First-principles data

Formula, Symmetry, Method, Result
SrCuAsF7, P21/c, DFT (r2SCAN), cell volume (80 atoms) 1238 Å³
SmMn₄Al₈, "I4/mmm, tetragonal", DFT (r2SCAN), cell volume (26 atoms) 407.9 Å³
KAg₂PS₄, "I4̄2m, tetragonal", DFT (PBEsol), cell volume 350.3 Å³; number of formula units Z 2
ZrCo₇, "P6̄m2, hexagonal", MACE-MPA-0 (machine-learned potential), cell volume 96.61 Å³; number of atoms in the cell 8
Ba6Mg7F26, Immm, DFT (r2SCAN), cell volume (78 atoms) 1065 Å³
HgS, "Pmmn, orthorhombic", PET-OMat-S (machine-learned potential), cell volume 356.9 Å³; number of atoms in the cell 12; volume per atom 29.74 Å³
CrB-type ScSi, Cmcm, DFT (PBE), cell volume (Z = 4) 144.7 Å³; volume per atom 18.08 Å³
W2Ti3Hf2N7, R3m, DFT (r2SCAN), "cell volume (hexagonal axes, Z = 3) 430.8 Å³; volume per atom 10.26 Å³"
cubic perovskite YAlO₃, "Pm3̄m, cubic", SevenNet-0+D3(BJ) (machine-learned potential), cell volume (5 atoms) 50.28 Å³
NaCl-type CdS, -, PET-OMat-S (machine-learned potential), cell volume 166.8 Å³; number of atoms in the cell 8
Y2CuZn16, R3m, DFT (r2SCAN), cell volume (hexagonal axes) 872.7 Å³; number of atoms in the cell 57; volume per atom 15.31 Å³
Ta₂TiMoP₄, "P3m1, trigonal", DFT (PBEsol), cell volume 119.9 Å³; number of formula units Z 1